First-principles data

Zn₃S₂Te (I4̄m2, no. 119) was studied in PET-OMat-S (machine-learned potential), where its G_Hill equals 26.62 GPa, its Hill-averaged Young's modulus equals 69.08 GPa, its C11 equals 104.7 GPa, its C12 equals 22.31 GPa, its C13 equals 44.67 GPa and its C33 equals 78.48 GPa. ZrAl₂Ge (I4/mmm, no. 139) was studied in PET-OMAD-S (machine-learned potential), where its G_Hill equals 67.91 GPa, its Hill-averaged Young's modulus equals 167.6 GPa, its C11 equals 197.3 GPa, its C12 equals 112.2 GPa, its C13 equals 34.94 GPa and its C33 equals 197.9 GPa. Mg₅Se₃Te₂ (Imm2, no. 44) was studied in PET-OMAD-S (machine-learned potential), where its G_Hill equals 12.48 GPa, its Hill-averaged Young's modulus equals 33.92 GPa, its ν_VRH equals 0.359, its longitudinal wave speed cL in a polycrystal equals 4.002 km s⁻¹, its speed of sound (shear waves, polycrystal) equals 1.878 km s⁻¹ and its Debye temperature from elastic wave velocities equals 205.3 K. Within PET-OMat-S (machine-learned potential), MnCo3Al2 (P-3m1) is found to have a G_Hill of 102.3 GPa, a Hill-averaged Young's modulus of 258.3 GPa, a C11 of 343.0 GPa, a C12 of 112.5 GPa, a C13 of 88.04 GPa and a C33 of 366.0 GPa. Within MACE-MPA-0 (machine-learned potential), HgZnSe2 (Pmc21) is found to have a G_Hill of 17.26 GPa, a Hill-averaged Young's modulus of 46.23 GPa, a ν_VRH of 0.339, a longitudinal wave speed cL in a polycrystal of 3.302 km s⁻¹, a speed of sound (shear waves, polycrystal) of 1.630 km s⁻¹ and a Debye temperature from elastic wave velocities of 181.4 K. BiInO₃ (bismuth indate) (R3c, no. 161) was studied in PBEsol, where its G_Hill equals 37.00 GPa, its Hill-averaged Young's modulus equals 99.37 GPa, its C11 equals 190.3 GPa, its C12 equals 124.7 GPa and its C13 equals 62.25 GPa. Within PBEsol, Ra₄TeSeF₄ (Cmmm, no. 65) is found to have a G_Hill of 18.60 GPa, a Hill-averaged Young's modulus of 48.53 GPa, a highest Gamma-point phonon wavenumber of the calculated cell of 272.0 cm⁻¹, an excess enthalpy over a mechanical mixture of I4/mmm Ra₂TeF₂ and I4/mmm Ra₂SeF₂ of 9.063 meV atom⁻¹, a ν_VRH of 0.305 and a longitudinal wave speed cL in a polycrystal of 3.007 km s⁻¹. Ta₂W₃Mo₂ (R3̄m, no. 166) was studied in PET-MAD-S 1.6 (machine-learned potential), where its G_Hill equals 96.69 GPa, its Hill-averaged Young's modulus equals 249.7 GPa, its C11 equals 329.6 GPa, its C12 equals 134.6 GPa, its C13 equals 136.1 GPa and its C33 equals 323.9 GPa. MoNi₂Ga (P4/mmm, no. 123) was studied in PET-OMat-S (machine-learned potential), where its G_Hill equals 78.94 GPa, its Hill-averaged Young's modulus equals 208.1 GPa, its C11 equals 303.2 GPa, its C12 equals 116.8 GPa, its C13 equals 160.4 GPa and its C33 equals 234.8 GPa. Within PET-MAD-S 1.6 (machine-learned potential), TiMoSi2 (C2/m) is found to have a G_Hill of 56.11 GPa, a Hill-averaged Young's modulus of 150.3 GPa, a ν_VRH of 0.340, a longitudinal wave speed cL in a polycrystal of 6.346 km s⁻¹, a speed of sound (shear waves, polycrystal) of 3.127 km s⁻¹ and a Debye temperature from elastic wave velocities of 429.0 K. Within MACE-MPA-0 (machine-learned potential), HfAuN (I4/mmm) is found to have a G_Hill of 50.97 GPa, a Hill-averaged Young's modulus of 136.7 GPa, a C11 of 227.8 GPa, a C12 of 185.4 GPa, a C13 of 96.27 GPa and a C33 of 155.5 GPa. CuAl₂NSe₂ (I4̄m2, no. 119) was studied in PET-MAD-S 1.6 (machine-learned potential), where its G_Hill equals 46.00 GPa, its Hill-averaged Young's modulus equals 120.1 GPa, its C11 equals 178.8 GPa, its C12 equals 48.41 GPa, its C13 equals 81.76 GPa and its C33 equals 146.8 GPa. TaWCN (P3m1) was studied in PET-MAD-S 1.6 (machine-learned potential) (remark: doubtful: it relaxed to a cell whose proportions differ from the given one's by over 8%), where its G_Hill equals 125.2 GPa, its Hill-averaged Young's modulus equals 332.1 GPa, its C11 equals 454.2 GPa, its C12 equals 232.4 GPa, its C13 equals 247.1 GPa and its C33 equals 509.4 GPa. Within MACE-MPA-0 (machine-learned potential), Zr₂TiPt₂Ni (P2₁/m, no. 11) is found to have a G_Hill of 39.55 GPa, a Hill-averaged Young's modulus of 108.6 GPa, a highest Gamma-point phonon wavenumber of the calculated cell of 210.8 cm⁻¹, a ν_VRH of 0.373, a longitudinal wave speed cL in a polycrystal of 4.277 km s⁻¹ and a speed of sound (shear waves, polycrystal) of 1.925 km s⁻¹. InYO₂ (R3̄m, no. 166) was studied in SevenNet-l3i5 (machine-learned potential), where its G_Hill equals 32.32 GPa, its Hill-averaged Young's modulus equals 85.97 GPa, its C11 equals 119.0 GPa, its C12 equals 48.55 GPa, its C13 equals 53.36 GPa and its C33 equals 250.4 GPa. Mg₂NbIr (F4̄3m, no. 216) was studied in PBEsol, where its G_Hill equals 66.50 GPa, its Hill-averaged Young's modulus equals 173.1 GPa, its C11 equals 197.4 GPa, its C12 equals 119.1 GPa and its C44 equals 94.83 GPa.